First-principles data

formula & symmetry & functional & result \\
\hline
ThAsPo & P4/nmm, tetragonal & r2SCAN+rVV10 & volume of the unit cell 171.2 Å³; number of atoms in the cell 6; volume per atom 28.53 Å³ \\
L12 Pt$_{3}$In & Pm-3m, cubic & DFT-LDA & volume of the unit cell 62.12 Å³; number of atoms in the cell 4; volume per atom 15.53 Å³ \\
Ta & Fm-3m, cubic & rSCAN & volume of the unit cell (4 atoms) 74.53 Å³ \\
SrLi$_{2}$Ga & R-3m, rhombohedral & PET-OMat-S (machine-learned potential) & volume of the unit cell (hexagonal axes, 12 atoms) 295.7 Å³ \\
RbYIn$_{2}$I$_{6}$ & R3, rhombohedral & r2SCAN meta-GGA & volume of the unit cell (hexagonal axes, Z = 3) 1448 Å³ \\
SrZn$_{2}$AlSi & I4mm, tetragonal & PET-OMat-S (machine-learned potential) & volume of the unit cell (10 atoms) 202.8 Å³ \\
VS2 & P-3m1 & PBE+D3(BJ) & volume of the unit cell (Z = 1) 47.98 Å³; volume per atom 15.99 Å³ \\
ZrFe4Si2 & P42/mnm & DFT (PBEsol) & volume of the unit cell 171.4 Å³; number of formula units Z 2 \\
Mn$_{2}$NiSi & I-4m2, tetragonal & MACE-MPA-0 (machine-learned potential) & volume of the unit cell (8 atoms) 90.24 Å³ \\
W4CoP & P4/mcc & optB88-vdW & volume of the unit cell (Z = 2) 169.9 Å³ \\
SrAuAs & P-6m2, hexagonal & r2SCAN meta-GGA & volume of the unit cell 223.4 Å³; number of formula units Z 3 \\
Pb$_{2}$ZrSnO$_{6}$ & P4/mmm, tetragonal & SevenNet-l3i5 (machine-learned potential) & volume of the unit cell 144.9 Å³; number of atoms in the cell 10 \\
RhPt$_{3}$ & Pm-3m, cubic & DFT (PBEsol) & volume of the unit cell 58.59 Å³; number of formula units Z 1 \\
Sn$_{5}$Ge$_{3}$O$_{8}$ & Pmm2, orthorhombic & rev-vdW-DF2 & volume of the unit cell (16 atoms) 265.8 Å³ \\
V$_{2}$CoC$_{2}$ & I4/mmm, tetragonal & r2SCAN meta-GGA & volume of the unit cell (Z = 2) 96.80 Å³ \\
SrNbNO$_{2}$ & P4mm, tetragonal & r2SCAN+D3(BJ)-ATM & volume of the unit cell 69.02 Å³; number of formula units Z 1 \\